Simulation summary

Task: estimate the r2SCAN+SOC result for holes in the valence band of CaSrAs₂ [P-62m, No. 189] (remark: The undoped crystal's own electrons and holes change the coefficient by 10 μV/K or more up to 10¹⁸ per cm³ at 300 K, up to 10¹⁹ at 600 K and up to 10²⁰ at 900 K, and the second set's often at heavier doping and lower temperature too. Those values, of which some even have their sign reversed, hang on the gap, and on giving electrons and holes the same relaxation time. r2SCAN usually makes a gap too narrow. HSE06 gives these bands a gap of 0.57 eV).
Answer: (S²σ/τ)_max at T = 300 K subject to abs(S) ≥ 100 μV/K 3.1 ×10¹⁰ W/(m K² s) and (S²σ/τ)_max at T = 600 K subject to abs(S) ≥ 100 μV/K 13 ×10¹⁰ W/(m K² s)

Task: estimate the HSE06+SOC result for holes in the valence band of BaHI [P4/nmm, No. 129].
Answer: (S²σ/τ)_max at T = 300 K subject to abs(S) ≥ 100 μV/K 3.3 ×10¹⁰ W/(m K² s) and (S²σ/τ)_max at T = 600 K subject to abs(S) ≥ 100 μV/K 13 ×10¹⁰ W/(m K² s)

Q: What does r2SCAN+SOC give for CB electrons in C₃H₁₁AlOSi [C2/c, No. 15]?
A: The (PF/τ)_max (300 K) is 4.8 ×10¹⁰ W/(m K² s), the (PF/τ)_max (600 K) is 10 ×10¹⁰ W/(m K² s) and the (PF/τ)_max (900 K) is 13 ×10¹⁰ W/(m K² s).

Task: estimate the r2SCAN+SOC result for holes in the valence band of PbMgLi₂ [Fm-3m, No. 225] (remark: The undoped crystal's own electrons and holes change the coefficient by 10 μV/K or more up to 10²¹ per cm³ at 300 K, up to 10²¹ at 600 K and up to 10²¹ at 900 K, and the second set's often at heavier doping and lower temperature too. Those values hang on the overlap, and on giving electrons and holes the same relaxation time. r2SCAN can close a real gap. HSE06 gives these bands no gap).
Answer: (PF/τ)_max (300 K) 0.22 ×10¹⁰ W/(m K² s), (PF/τ)_max (600 K) 0.51 ×10¹⁰ W/(m K² s) and (PF/τ)_max (900 K) 0.81 ×10¹⁰ W/(m K² s)

Task: estimate the HSE06+SOC result for holes in the valence band of BeAg₂SiTe₄ [I-4, No. 82].
Answer: (S²σ/τ)_max at T = 300 K subject to abs(S) ≥ 100 μV/K 4.1 ×10¹⁰ W/(m K² s) and (S²σ/τ)_max at T = 600 K subject to abs(S) ≥ 100 μV/K 22 ×10¹⁰ W/(m K² s)

Q: What does r2SCAN+SOC give for CB electrons in Na₂GeS₃ [P2₁/c, No. 14]?
A: The (PF/τ)_max (300 K) is 11 ×10¹⁰ W/(m K² s), the (PF/τ)_max (600 K) is 15 ×10¹⁰ W/(m K² s) and the (PF/τ)_max (900 K) is 16 ×10¹⁰ W/(m K² s).

Task: estimate the r2SCAN+SOC result for CB electrons in Bi₂ErO₄I [P4/mmm, No. 123].
Answer: (PF/τ)_max (300 K) 2.2 ×10¹⁰ W/(m K² s), (PF/τ)_max (600 K) 5.9 ×10¹⁰ W/(m K² s) and (PF/τ)_max (900 K) 9.5 ×10¹⁰ W/(m K² s)

Task: estimate the r2SCAN+SOC result for CB electrons in La₄Sr₃O₉ [Cc, No. 9].
Answer: (PF/τ)_max (300 K) 5.5 ×10¹⁰ W/(m K² s), (PF/τ)_max (600 K) 11 ×10¹⁰ W/(m K² s) and (PF/τ)_max (900 K) 13 ×10¹⁰ W/(m K² s)

Q: What does HSE06+SOC give for holes in Ba2MgAsP [Cmc21]?
A: The (S²σ/τ)_max at T = 300 K subject to abs(S) ≥ 100 μV/K is 6.9 ×10¹⁰ W/(m K² s).

Task: estimate the r2SCAN+SOC result for electrons in anti-Ruddlesden-Popper Ca4Sb2O [I4/mmm].
Answer: (PF/τ)_max (300 K) 2.8 ×10¹⁰ W/(m K² s), (PF/τ)_max (600 K) 9.1 ×10¹⁰ W/(m K² s) and (PF/τ)_max (900 K) 21 ×10¹⁰ W/(m K² s)

Task: estimate the r2SCAN+SOC result for CB electrons in CdSiAsP [Cc, No. 9].
Answer: (S²σ/τ)_max at T = 300 K subject to abs(S) ≥ 100 μV/K 2.7 ×10¹⁰ W/(m K² s) and (S²σ/τ)_max at T = 600 K subject to abs(S) ≥ 100 μV/K 43 ×10¹⁰ W/(m K² s)

Q: What does HSE06+SOC give for holes in the valence band of CsSb₂F₇ [C2/c, No. 15]?
A: The (PF/τ)_max (300 K) is 5.5 ×10¹⁰ W/(m K² s), the (PF/τ)_max (600 K) is 9.7 ×10¹⁰ W/(m K² s) and the (PF/τ)_max (900 K) is 12 ×10¹⁰ W/(m K² s).